r2SCAN meta-GGA gives CuFeCr4Se8 [No. 216] a shear modulus of 35 GPa and a Young modulus of 92 GPa.

HSE06 hybrid DFT gives Cs2PaUSe6 [No. 225] a computed direct gap E_g^dir of 1.03 eV.

r2SCAN with spin–orbit coupling predicts that Cu3TaSe3S [No. 160] has a σ/τ (undoped, 900 K) of 0.00018 ×10¹⁸ per Ω m s.

r2SCAN meta-GGA gives BiMg2O2(PO4) [No. 62] a dimensionless Fröhlich coupling strength for electrons of 4.13, an e⁻ polaron binding energy of 233 meV and a mean energy of the longitudinal polar phonons of 53 meV.

HSE06 with spin–orbit coupling predicts that negative charge carriers (e⁻) in La2ZnO4 [No. 62] has a S at carrier concentration 1e+18 cm⁻³ and T = 300 K of -422 μV/K, a S at carrier concentration 1e+19 cm⁻³ and T = 300 K of -230 μV/K and a S at carrier concentration 1e+20 cm⁻³ and T = 300 K of -79 μV/K.

DFT-LDA gives HfTiMoCu [P4mm] a DOS near E_F (about ±0.2 eV) of 0.864 states/eV per atom and an average band velocity magnitude at E_F of 3.513 10⁵ m/s.

HSE06 hybrid DFT gives SmAuSn [No. 186] a Seebeck coefficient at zero doping and T = 300 K of -16 μV/K, a Seebeck coefficient at zero doping and T = 600 K of -18 μV/K and a Seebeck coefficient at zero doping and T = 900 K of -15 μV/K.

GW (G0W0 from r2SCAN) predicts that BaCu3O4 [No. 65] has a spectral weight of the quasiparticle peak at the VBM of 0.70 and a QP renormalization factor Z_CBM of 0.65.

DD-RSH-CAM with spin-orbit coupling gives Ba2TiO4 [I4/mmm] a computed bandgap of 4.52 eV.

r2SCAN+rVV10 predicts that Y8Si3PTe3 [No. 166] has an ε_2 at 0.5 eV excluding the intraband (Drude) term of 18, an ε_2 at 0.75 eV excluding the intraband (Drude) term of 10, an ε_2 at 1 eV excluding the intraband (Drude) term of 7.7, an ε_2 at 1.25 eV excluding the intraband (Drude) term of 10, an ε_2 at 1.5 eV excluding the intraband (Drude) term of 12 and an ε_2 at 2 eV excluding the intraband (Drude) term of 12.

r2SCAN meta-GGA gives Ti6CoSb2 [No. 189] a total magnetic moment per atom of 0.00 μB per atom.

DFT-LDA gives GeSc2Te4 [No. 119] (remark: without LO-TO splitting) a highest-frequency Γ mode without LO–TO splitting of 220 cm^-1.

a learned potential gives amorphous Si65Sr35 oxide a mass density (ρ) of 3.134 g/cm³, a number of atoms per unit volume of 66.401 atoms/nm³ and a mean cation coordination number of 4.969.

r2SCAN meta-GGA gives Ba5Au3 [No. 193] a 5d-projected local density of states at the Fermi level per eV per barium atom of 1.00 and a 5d-projected local density of states at the Fermi level per eV per gold atom of 0.035.

r2SCAN meta-GGA gives Sr2PtGe2 [C2/m] a 450 nm reflectance of 38 %, a 550 nm reflectance of 42 %, a 633 nm reflectance of 38 % and a 650 nm reflectance of 39 %.

r2SCAN meta-GGA predicts that the (11-20) surface of CoPt3 [R-3m] (13.6 Å film) has a surface energy γ of 2.14 J m⁻².

r2SCAN meta-GGA gives Hf3Co2NiGa3 [No. 189] a maximum integrated spin magnetization within an atomic sphere of 0.89 Bohr magnetons, a mean spin splitting ⟨ΔE_s⟩ of the filled bands (topmost 1 eV) of 0.010 eV, an average spin splitting within 1 eV above the conduction band minimum of 0.007 eV, a largest transport spin polarization of 0.0 % and an energy by which the best altermagnetic configuration is favored over the best non-altermagnetic one of 6.2 meV per magnetic atom.

r2SCAN meta-GGA predicts that Na2MnTi2Se6 [No. 12] has an effective density of states in the valence band at 300 K of 4.6e+19 per cm³, a spacing between the uppermost valence band and the next one of like spin of 0.35 eV and an energy spacing ΔE between the α- and β-spin valence-band tops of 0.36 eV.

r2SCAN meta-GGA predicts that LaAu5S4 [No. 2] has an average volume of lanthanum atoms by Bader partitioning of 22.2 Å³, an average volume of gold atoms by Bader partitioning of 24.3 Å³ and an average volume of sulfur atoms by Bader partitioning of 22.9 Å³.

phonons alone in r2SCAN, at 300 K gives Hf3NbC2N2 [No. 166] a mean free path of conduction electrons at 300 K with the r2SCAN meta-GGA of 4.8 nm.

r2SCAN meta-GGA predicts that YScO2(O2) [Cm] has a computed direct gap E_g^dir of 4.16 eV.

r2SCAN meta-GGA gives Li4TlBiO6 [C2] (remark: no self-trapped carrier was found) an electron self-trapping energy of 0.00 eV.

HSE06 hybrid DFT gives Sm3Tb5N8 [No. 166] (remark: 4f levels left out) a computed bandgap of 0.72 eV.

r2SCAN meta-GGA predicts that SmRu2 [No. 194] has a shear modulus of 32.3 GPa, a Young modulus of 90.9 GPa, a Poisson's coefficient ν of 0.41, a calculated density of 10.8 g/cm³ and an inverse volume compressibility of 161 GPa.